## LiBSe2 (P-4m2)
TASK results
calculated excess of the least direct gap over the band gap in TASK: 0.02 eV

## LiMg2TaN3F (Amm2)
TASK results
calculated excess of the least direct gap over the band gap in TASK: 0.72 eV

## ordered Mg0.4Zn0.6Se0.2S0.8 (Cmc21)
TASK results
calculated excess of the least direct gap over the band gap in TASK: 0.00 eV

## zinc-blende GeSi (F-43m)
TASK results
calculated excess of the least direct gap over the band gap in TASK: 1.69 eV